DFT results

MgZn7O8 (Cm); r²SCAN; C11: 212 GPa; C12: 110 GPa; C13: 110 GPa; C22: 208 GPa; C23: 125 GPa; C33: 208 GPa
La6CO2N3 (C2/m); r²SCAN; C44: 69.3 GPa; C55: 69.5 GPa; C66: 65.0 GPa; C15: -4.8 GPa; C25: 5.1 GPa; C35: 0.1 GPa
InPF6 (R-3m); r²SCAN; C11: 27.3 GPa; C12: 12.3 GPa; C13: 11.9 GPa; C33: 30.4 GPa; C44: 6.1 GPa; C14: -3.3 GPa
ZnNi2Mn (Fm-3m); r²SCAN; C11: 213 GPa; C12: 138 GPa; C44: 130 GPa
FeV2Se4 (Cm); r²SCAN; C44: 42.9 GPa; C55: 41.0 GPa; C66: 46.7 GPa; C15: 5.4 GPa; C25: 7.5 GPa; C35: 12.3 GPa
ZnNi8Co2 (C2/m); r²SCAN; C46: -8.7 GPa
Pd4Zn3Al2 (C2/m); r²SCAN; C11: 217 GPa; C12: 138 GPa; C13: 100 GPa; C22: 220 GPa; C23: 112 GPa; C33: 233 GPa
Pd2RhNb (P4/mmm); r²SCAN; C11: 345 GPa; C12: 201 GPa; C13: 169 GPa; C33: 344 GPa; C44: 130 GPa; C66: 149 GPa
Cu2RhHf3 (Cmmm); r²SCAN; C44: 58.5 GPa; C55: 61.7 GPa; C66: 32.3 GPa
SmLiP4O12 (C2/c); r²SCAN; C46: 3.9 GPa
NaAl(AsO4)F (C2/c); r²SCAN; C11: 161 GPa; C12: 63.2 GPa; C13: 57.1 GPa; C22: 259 GPa; C23: 61.6 GPa; C33: 195 GPa
ScSi3 (Cmcm); r²SCAN; C44: 71.8 GPa; C55: 103 GPa; C66: 74.2 GPa
Zn3La4O9 (Pnma); r²SCAN; C44: 53.9 GPa; C55: 58.7 GPa; C66: 49.5 GPa
IrRhY2Si2 (Pmc21); r²SCAN; C44: 77.6 GPa; C55: 87.7 GPa; C66: 102 GPa
Pd2AsO4 (P-1); r²SCAN; C11: 116 GPa; C12: 35.3 GPa; C13: 32.0 GPa; C22: 150 GPa; C23: 31.9 GPa; C33: 118 GPa
Sr3Ag3Al (C2/m); r²SCAN; C46: 3.4 GPa
WFeMn2O6 (P1); r2SCAN+U; C24: -5.9 GPa; C25: 3.0 GPa; C26: -6.1 GPa; C34: -4.8 GPa; C35: 13.7 GPa; C36: -5.3 GPa
VFrBr3 (P63/mmc); r2SCAN+U+rVV10; C11: 34.6 GPa; C12: 11.9 GPa; C13: 8.5 GPa; C33: 47.2 GPa; C44: 7.3 GPa
Sc4YSe5 (Immm); r²SCAN; C44: 24.1 GPa; C55: 91.0 GPa; C66: 25.0 GPa
CuGa (C2/m); r²SCAN; C46: 0.6 GPa
beta-LiAl (Fd-3m); r²SCAN; C11: 79.8 GPa; C12: 35.7 GPa; C44: 62.3 GPa
Ga2In2Ag5 (C2/m); r²SCAN; C11: 93.2 GPa; C12: 63.6 GPa; C13: 61.8 GPa; C22: 116 GPa; C23: 64.0 GPa; C33: 110 GPa
PdCuTeO6 (C2/c); r²SCAN; C44: 25.0 GPa; C55: 47.1 GPa; C66: 78.1 GPa; C15: 48.1 GPa; C25: -4.8 GPa; C35: 41.2 GPa
La3Zn4Sn2 (C2/m); r²SCAN; C44: 41.6 GPa; C55: 28.4 GPa; C66: 53.3 GPa; C15: -15.9 GPa; C25: 5.3 GPa; C35: -12.2 GPa
YB5O9 (P21/c); r²SCAN; C44: 65.8 GPa; C55: 50.3 GPa; C66: 56.3 GPa; C15: 14.7 GPa; C25: -6.1 GPa; C35: 7.0 GPa
Mn2ScC2 (Fddd); r²SCAN; C44: 73.8 GPa; C55: 50.3 GPa; C66: 73.2 GPa
Hf2ON2 (P1); r²SCAN; C24: 0.6 GPa; C25: 2.5 GPa; C26: -6.9 GPa; C34: 2.5 GPa; C35: 1.3 GPa; C36: 8.8 GPa
Sc2YCaS4 (P2/m); r²SCAN; C46: 25.2 GPa
La4SrSi3O13 (P63); r²SCAN; C11: 194 GPa; C12: 80.5 GPa; C13: 84.5 GPa; C33: 230 GPa; C44: 52.3 GPa
Cr3AlFeMgO8 (P1); r2SCAN+U; C11: 321 GPa; C12: 103 GPa; C13: 151 GPa; C22: 306 GPa; C23: 160 GPa; C33: 281 GPa
MgCaSe2 (P4/mmm); r²SCAN; C11: 109 GPa; C12: 37.1 GPa; C13: 26.6 GPa; C33: 119 GPa; C44: 34.4 GPa; C66: 47.0 GPa
CsHPO3F (P-1); r²SCAN; C45: 0.7 GPa; C46: 1.2 GPa; C56: 0.1 GPa